Computed values

Task: estimate the rSCAN result for MnNi (space group P4/mmm) (fixed MnPd cell).
Answer: near-Fermi-level density of states (DOS, window half-width ≈ 0.4 eV) 0.577 states/eV per atom and largest atomic spin magnetic moment 4.100 μ_B

Task: estimate the rSCAN result for a hydrogen substitutional on oxygen (H_O) in karelianite (vanadium sesquioxide) (H doping level: 16.7%) (remark: doubtful: the average over energy may be far from the value at the Fermi level itself, and can even change the other way).
Answer: near-Fermi-level density of states (DOS, window half-width ≈ 0.4 eV) 0.372 states/eV per atom

Q: What does r²SCAN+SOC give for Nb₁₀Mo (space group C2/m) (at a pressure of 6 GPa)?
A: The near-Fermi-level density of states (DOS, window half-width ≈ 0.4 eV) is 1.217 states/eV per atom.

Task: estimate the DFT (r2SCAN) result for Li substituting for Ge in A15 Nb3Ge (space group Pm-3n) (12.5% Li) (remark: doubtful: the average over energy may be far from the value at the Fermi level itself, and can even change the other way).
Answer: near-Fermi-level density of states (DOS, window half-width ≈ 0.4 eV) 1.054 states/eV per atom

Task: estimate the WC result for Ni₂Ga₂Al (space group P3̄m1).
Answer: near-Fermi-level density of states (DOS, window half-width ≈ 0.4 eV) 0.280 states/eV per atom

Q: What does DFT (PBEsol) give for LaHf₂Hg₃In₆ (space group C2/m)?
A: The near-Fermi-level density of states (DOS, window half-width ≈ 0.4 eV) is 0.416 states/eV per atom, the Voigt–Reuss–Hill shear modulus is 34.09 GPa, the Young's modulus (Voigt–Reuss–Hill average) is 89.43 GPa, the Voigt-Reuss-Hill Poisson ratio ν_VRH is 0.312, the isotropic aggregate VP is 3.361 km/s and the transverse wave speed cT in a polycrystalline solid is 1.758 km/s.

Q: What does r²SCAN+SOC give for Pt₅Sn (space group P1̄)?
A: The near-Fermi-level density of states (DOS, window half-width ≈ 0.4 eV) is 0.719 states/eV per atom.

Task: estimate the hybrid DFT (HSE06) result for a neutral zinc monovacancy (VZn) in Mg₄Zn₃ (space group R3̄) (28-atom simulation cell).
Answer: near-Fermi-level density of states (DOS, window half-width ≈ 0.4 eV) 0.271 states/eV per atom

Q: What does DFT (PBEsol) give for a cobalt substitutional on copper (CoCu) (site 5 of 5) in PtCu₅ (space group Cm) (1/30 substitution)?
A: The near-Fermi-level density of states (DOS, window half-width ≈ 0.4 eV) is 0.473 states/eV per atom, the DOS spin polarization near EF is -16.61 %, the cell spin magnetic moment is 1.883 μ_B and the largest atomic spin magnetic moment is 1.591 μ_B.

Q: What does DFT (PBEsol) give for an yttrium substitutional on gadolinium (YGd) in cubic Laves phase GdNi₂ (1/8 substitution)?
A: The near-Fermi-level density of states (DOS, window half-width ≈ 0.4 eV) is 0.699 states/eV per atom, the DOS spin polarization near EF is -3.04 %, the cell spin magnetic moment is 49.55 μ_B and the largest atomic spin magnetic moment is 6.991 μ_B.

Q: What does N12 give for PtPd₂Cu₉ (space group P4/mmm)?
A: The near-Fermi-level density of states (DOS, window half-width ≈ 0.4 eV) is 0.329 states/eV per atom.

Q: What does DFT (PBEsol) give for W2Co5Ir5 (space group Pmma) (2 + 2 superlattice)?
A: The near-Fermi-level density of states (DOS, window half-width ≈ 0.4 eV) is 1.066 states/eV per atom and the DOS spin polarization near EF is -10.76 %.

Q: What does DFT (LDA) give for HfZr2PtAu2Al3 (space group Amm2)?
A: The near-Fermi-level density of states (DOS, window half-width ≈ 0.4 eV) is 0.443 states/eV per atom.

Task: estimate the DFT (LDA) result for CsCl-type MnRh.
Answer: near-Fermi-level density of states (DOS, window half-width ≈ 0.4 eV) 0.873 states/eV per atom, DOS spin polarization near EF 54.47 % and largest atomic spin magnetic moment 3.241 μ_B
Measurements on MnRh (tetragonal CuAu (L1_0) type, P4/mmm) find an ordered moment of 2.3 μB (for Mn, 77 K, neutron diffraction).

Q: What does DFT (PBEsol) give for N substituting for O (site 2 of 2) in Sc2VAlO6 (space group R3) (4.17% N)?
A: The near-Fermi-level density of states (DOS, window half-width ≈ 0.4 eV) is 0.319 states/eV per atom, the DOS spin polarization near EF is 99.84 %, the cell spin magnetic moment is 7 μ_B and the largest atomic spin magnetic moment is 1.488 μ_B.

Task: estimate the BLYP result for Ir2CoZn (space group C2/m) (spins parallel).
Answer: near-Fermi-level density of states (DOS, window half-width ≈ 0.4 eV) 1.225 states/eV per atom, DOS spin polarization near EF -30.25 % and largest atomic spin magnetic moment 1.646 μ_B

Q: What does DFT (PBEsol) give for Cu₃AgPb₂Te₆ (space group P1)?
A: The near-Fermi-level density of states (DOS, window half-width ≈ 0.4 eV) is 0.522 states/eV per atom.

Q: What does DFT (r2SCAN) give for Fe₂Ir₅Si (space group Pbam) (remark: not the ground state)?
A: The near-Fermi-level density of states (DOS, window half-width ≈ 0.4 eV) is 0.585 states/eV per atom, the DOS spin polarization near EF is 5.33 %, the Voigt–Reuss–Hill shear modulus is 104.0 GPa, the Young's modulus (Voigt–Reuss–Hill average) is 278.2 GPa, the largest atomic spin magnetic moment is 3.433 μ_B and the Voigt-Reuss-Hill Poisson ratio ν_VRH is 0.338.

Task: estimate the hybrid DFT (HSE06) result for Co₂NiPtCu₆ (space group Pm).
Answer: near-Fermi-level density of states (DOS, window half-width ≈ 0.4 eV) 0.296 states/eV per atom, DOS spin polarization near EF -18.43 % and largest atomic spin magnetic moment 2.152 μ_B

Q: What does SOGGA give for VWMoPd (space group P4/nmm)?
A: The near-Fermi-level density of states (DOS, window half-width ≈ 0.4 eV) is 0.721 states/eV per atom.

Q: What does hybrid DFT (HSE06) give for MoWFe₆Si₄ (space group I4/mmm)?
A: The near-Fermi-level density of states (DOS, window half-width ≈ 0.4 eV) is 0.279 states/eV per atom and the max. Γ phonon freq. (computed cell) is 481.0 cm^-1.

Task: estimate the DFT (r2SCAN) result for In₆AlAs₂Bi₅ (space group Cm).
Answer: near-Fermi-level density of states (DOS, window half-width ≈ 0.4 eV) 0.069 states/eV per atom

Task: estimate the DFT (r2SCAN) result for a neutral V vacancy (site 2 of 2) in ScV2AlO6 (space group R3) (40-atom cell).
Answer: near-Fermi-level density of states (DOS, window half-width ≈ 0.4 eV) 0.222 states/eV per atom, DOS spin polarization near EF 99.95 %, cell spin magnetic moment 11 μ_B and largest atomic spin magnetic moment 1.632 μ_B

Q: What does DFT (LDA) give for HfCo₆Ge₄Si₂ (space group P312) (remark: doubtful: the cells may differ in a second way, such as a distortion that only some of them made, so their differences needn't come from the stated change)?
A: The near-Fermi-level density of states (DOS, window half-width ≈ 0.4 eV) is 0.670 states/eV per atom.